At the r2SCAN meta-GGA level, Fe₆MoTi₂(102) surface (I4₁/amd) shows a surface energy σ of 2.7 J m⁻².
At the DFT (PBEsol) level, ramsdellite O₂Ti(100) surface (18.8 Å film) shows a surface energy σ of 0.6 J m⁻². Experiment gives O2Ti (rutile, P42/mnm) a mean surface energy of 2.2 J/m² (calorimetry).
At the r2SCAN meta-GGA level, Al₂Ni₁₀Y₅(310) surface (Cm) (no spin) shows a surface energy σ of 1.6 J m⁻².
At the r2SCAN meta-GGA level, Bi₁₂FO₂₇PdTa₃(001) surface (P1) (remark: may be polar) shows a surface energy σ of 0.6 J m⁻².
According to r2SCAN meta-GGA, O₆Sc₅(001) surface (C2/m) has a surface energy σ of 1.5 J m⁻².
According to HSE06 hybrid DFT, LaP₂Rh₂(100) surface (I4/mmm) (8.3 Å film) (remark: doubtful: it includes the strain energy of another functional's geometry) has a surface energy σ of 1.5 J m⁻².
At the r2SCAN meta-GGA level, NSn₃Zr₅(10-10) surface (P6₃/mcm) (outermost layer Sn, subsurface Zr) shows a surface energy σ of 1.5 J m⁻².
At the r2SCAN meta-GGA level, Nb₂Si(103) surface (I4/mcm) shows a surface energy σ of 2.6 J m⁻².
According to r²SCAN+U+rVV10, Cu₂NaO₄V(100) surface (I-42m) has a surface energy σ of 0.8 J m⁻².
According to r²SCAN+rVV10, the (100) surface of Pb5Bi4 (C2/m) has a surface energy σ of 0.4 J m⁻².
At the HSE06 hybrid DFT level, GaNiRuV(100) surface (I-4m2) (7.6 Å film) (remark: doubtful: it includes the strain energy of another functional's geometry) shows a surface energy σ of 2.7 J m⁻².
At the r²SCAN+rVV10 level, the (010) surface of C22F14 (C2/m) shows a surface energy σ of 0.1 J m⁻².